DFT results

Compound, Symmetry, Case, Functional, Remark, Static relative permittivity
MgAl2S4, P-42m, -, r2SCAN+D3(BJ), -, 7
InCuSiTe₄, I-4, -, r2SCAN and r2SCAN+rVV10, -, 12
cesium hydride (CsH), Cmcm, -, r2SCAN and r2SCAN+rVV10, -, 9
KTlH2Br4, I422, -, PBEsol, -, 14
Mg₂Si₂PSbAs₂, C2, -1.5% biaxial strain in the (001) plane, r2SCAN, doubtful, 11
skutterudite Os₄ThAs₁₂, -, -, r2SCAN, -, 62
Li₂ClBr, P-4m2, at 2 GPa, r2SCAN+D3(BJ), -, 4
CdBe₃S₃Se, R3m, -, PBEsol, doubtful, 9